{"compound": "cubic BNbO4", "space_group": "F-43m, no. 216", "system": "(001) biaxial strain, ε = +1%", "method": "HSE06+BSE", "lowest direct exciton binding energy [eV]": 2.101, "energy of the lowest optically active exciton [eV]": 4.395, "refractive index at 589 nm including excitonic effects": 1.767}
{"compound": "orthorhombic GaTaO4", "space_group": "Cmmm, no. 65", "method": "HSE06+BSE", "lowest direct exciton binding energy [eV]": 0.460, "refractive index at 589 nm including excitonic effects": 2.216}
{"compound": "rhombohedral Na2TiTeO6", "space_group": "R3, no. 146", "system": "(0001) biaxial strain, ε = -0.8%", "method": "HSE06+BSE", "lowest direct exciton binding energy [eV]": 1.028, "energy of the lowest optically active exciton [eV]": 3.651, "refractive index at 589 nm including excitonic effects": 2.031}
{"compound": "monoclinic C4O6", "space_group": "P2_1/c, no. 14", "method": "G0W0+BSE", "lowest direct exciton binding energy [eV]": 1.810, "energy of the lowest optically active exciton [eV]": 4.890, "refractive index at 589 nm including excitonic effects": 1.643}
{"compound": "pyrite-type ZnO2", "system": "(001) biaxial strain, ε = -1.5%", "method": "HSE06+BSE", "lowest direct exciton binding energy [eV]": 1.198, "energy of the lowest optically active exciton [eV]": 3.373, "refractive index at 589 nm including excitonic effects": 1.923}
{"compound": "tetragonal ZrO2", "method": "HSE06+BSE", "lowest direct exciton binding energy [eV]": 0.446, "energy of the lowest optically active exciton [eV]": 5.378, "refractive index at 589 nm including excitonic effects": 2.254, "lab value": "ZrO2 (tetragonal, P42/nmc): refractive index 2.05 (film, visible region, approximate)"}
{"compound": "CaC2-III", "method": "G0W0+BSE", "lowest direct exciton binding energy [eV]": 0.789, "refractive index at 589 nm including excitonic effects": 1.988, "lab value": "CaC2 (tetragonal, I4/mmm): refractive index 1.75 (at 589 nm, 298 K)"}
{"compound": "gamma-TeO2", "system": "uniaxially strained by +1% along [001]", "method": "HSE06+BSE", "lowest direct exciton binding energy [eV]": 0.493, "energy of the lowest optically active exciton [eV]": 4.055, "onset energy of strong light absorption (abs. coeff. 10/μm) [eV]": 3.877, "optical reflectance for 589 nm light [%]": 16.18, "refractive index n (λ = 589 nm)": 2.345, "lab value": "unstrained TeO2 (phase not stated): refractive index 2.26 (single crystal, at 630 nm, anomalous Bragg diffraction geometry)"}